First-principles data

Calculations on amorphous Ge44Te32Se24 with r2SCAN+rVV10 (remark: a learned potential made the glass; this method failed its lab check; its conductivities tend to be low) yield a Allen-Feldman thermal conductivity (100 K) of 0.157 W/(m K), a Allen-Feldman thermal conductivity (150 K) of 0.165 W/(m K), a Allen-Feldman thermal conductivity (200 K) of 0.169 W/(m K), a Allen-Feldman thermal conductivity (250 K) of 0.170 W/(m K), a Allen-Feldman thermal conductivity (400 K) of 0.172 W/(m K) and a Allen-Feldman thermal conductivity (500 K) of 0.173 W/(m K).
Calculations on amorphous Si0.378C0.427N0.195:H (18 at.% H, 2.638 g/cc) with r2SCAN+rVV10 (remark: a learned potential made the glass; this method failed its lab check; its conductivities tend to be low) yield a Allen-Feldman thermal conductivity (100 K) of 0.448 W/(m K), a Allen-Feldman thermal conductivity (150 K) of 0.713 W/(m K), a Allen-Feldman thermal conductivity (200 K) of 0.907 W/(m K), a Allen-Feldman thermal conductivity (250 K) of 1.04 W/(m K), a Allen-Feldman thermal conductivity (400 K) of 1.27 W/(m K) and a Allen-Feldman thermal conductivity (500 K) of 1.34 W/(m K).
With r2SCAN+rVV10, we obtain for amorphous titanium tungsten silicon niobium oxide (Ti0.51W0.22Si0.15Nb0.12O2.28) (remark: a learned potential made the glass; this method failed its lab check; its conductivities tend to be low) a Allen-Feldman thermal conductivity (100 K) of 0.401 W/(m K), a Allen-Feldman thermal conductivity (150 K) of 0.560 W/(m K), a Allen-Feldman thermal conductivity (200 K) of 0.674 W/(m K), a Allen-Feldman thermal conductivity (250 K) of 0.757 W/(m K), a Allen-Feldman thermal conductivity (400 K) of 0.903 W/(m K) and a Allen-Feldman thermal conductivity (500 K) of 0.953 W/(m K).
Calculations on amorphous boron silicon titanium oxide (B0.54Si0.31Ti0.15O1.73) with r2SCAN+rVV10 (remark: a learned potential made the glass; this method failed its lab check; its conductivities tend to be low) yield a Allen-Feldman thermal conductivity (100 K) of 0.338 W/(m K), a Allen-Feldman thermal conductivity (150 K) of 0.453 W/(m K), a Allen-Feldman thermal conductivity (200 K) of 0.538 W/(m K), a Allen-Feldman thermal conductivity (250 K) of 0.604 W/(m K), a Allen-Feldman thermal conductivity (400 K) of 0.737 W/(m K) and a Allen-Feldman thermal conductivity (500 K) of 0.794 W/(m K).
Calculations on amorphous aluminum silicon phosphorus oxide (Al0.45Si0.43P0.12O1.835) with r2SCAN+rVV10 (remark: a learned potential made the glass; this method failed its lab check; its conductivities tend to be low) yield a Allen-Feldman thermal conductivity (100 K) of 0.449 W/(m K), a Allen-Feldman thermal conductivity (150 K) of 0.644 W/(m K), a Allen-Feldman thermal conductivity (200 K) of 0.784 W/(m K), a Allen-Feldman thermal conductivity (250 K) of 0.885 W/(m K), a Allen-Feldman thermal conductivity (400 K) of 1.06 W/(m K) and a Allen-Feldman thermal conductivity (500 K) of 1.12 W/(m K).
With r2SCAN+rVV10, we obtain for amorphous In33Ga26Sn22Zn19 oxide (remark: a learned potential made the glass; this method failed its lab check; its conductivities tend to be low) a Allen-Feldman thermal conductivity (600 K) of 0.894 W/(m K).
Calculations on amorphous aluminum lutetium silicon oxide (Al0.56Lu0.33Si0.11O1.555) with r2SCAN+rVV10 (remark: a learned potential made the glass; this method failed its lab check; its conductivities tend to be low) yield a Allen-Feldman thermal conductivity (100 K) of 0.356 W/(m K), a Allen-Feldman thermal conductivity (150 K) of 0.519 W/(m K), a Allen-Feldman thermal conductivity (200 K) of 0.642 W/(m K), a Allen-Feldman thermal conductivity (250 K) of 0.734 W/(m K), a Allen-Feldman thermal conductivity (400 K) of 0.890 W/(m K) and a Allen-Feldman thermal conductivity (500 K) of 0.941 W/(m K).
Calculations on amorphous Al68Ti19Ba13 oxide with r2SCAN+rVV10 (remark: a learned potential made the glass; this method failed its lab check; its conductivities tend to be low) yield a Allen-Feldman thermal conductivity (100 K) of 0.437 W/(m K), a Allen-Feldman thermal conductivity (150 K) of 0.659 W/(m K), a Allen-Feldman thermal conductivity (200 K) of 0.825 W/(m K), a Allen-Feldman thermal conductivity (250 K) of 0.948 W/(m K), a Allen-Feldman thermal conductivity (400 K) of 1.16 W/(m K) and a Allen-Feldman thermal conductivity (500 K) of 1.22 W/(m K).